## rhombohedral potassium germyl (KGeH₃) in R3m
DFT-HSE06 results
unit cell volume (hexagonal axes, Z = 3): 269.5 Å³

## rock-salt lithium bromide
B3LYP results
conventional cell volume (Z = 4): 172.8 Å³
volume per atom: 21.60 Å³

## Mo in Im-3m
r²SCAN, at 300 K with vibrations results
unit-cell volume (2 atoms): 31.44 Å³

## cubic rubidium potassium sodium antimonide (RbKNaSb) in F-43m
HSEsol results
unit cell volume (Z = 4): 534.1 Å³
volume per atom: 33.38 Å³

## cubic Li-Pt-In compound Li₂PtIn in F-43m
AM05 results
unit cell volume (16 atoms): 248.0 Å³
volume per atom: 15.50 Å³

## orthorhombic CNbSeTi in Pnma
DFT-PBE results
conventional cell volume: 226.7 Å³
number of atoms in the cell: 16
volume per atom: 14.17 Å³

## MoTeI in F-43m
rev-vdW-DF2 results
conventional cell volume (48 atoms): 1288 Å³

## hexagonal lithium potassium molybdate (KLiMoO₄) in P6₃
DFT-r2SCAN results
conventional cell volume (Z = 2): 241.1 Å³

## orthorhombic Ca₂CuSi₃SrZn₂ in Cmcm
DFT (LDA) results
volume of the conventional unit cell: 733.0 Å³
number of atoms in the cell: 36

## monoclinic thallium(I) tungstate (Tl₂WO₄) in C2/m
DFT-r2SCAN results
unit-cell volume: 553.6 Å³
number of formula units Z: 4

## trigonal cadmium mercury telluride (Cd₅HgTe₆) in P3m1
DFT-PBEsol results
unit cell volume (12 atoms): 410.9 Å³
volume per atom: 34.24 Å³

## LaNiGa in P21/c
DFT-r2SCAN results
cell volume: 249.1 Å³
number of formula units Z: 4

## monoclinic zirconium tantalum titanium silicide (ZrTaTiSi₆) in P2
PET-OMAD-S (machine-learned potential) results
unit cell volume: 132.9 Å³
number of atoms in the cell: 9

## trigonal Cs₂La₂Se₃Te in P3m1
optPBE-vdW results
volume of the conventional unit cell (8 atoms): 307.4 Å³

## B8 magnesium telluride
DFT-r2SCAN results
volume of the unit cell: 105.3 Å³
number of atoms in the cell: 4
volume per atom: 26.32 Å³

## rhombohedral tin(IV) selenide (SnSe₂) in R-3m
vdW-DF-cx results
volume of the conventional unit cell (hexagonal axes, 9 atoms): 246.5 Å³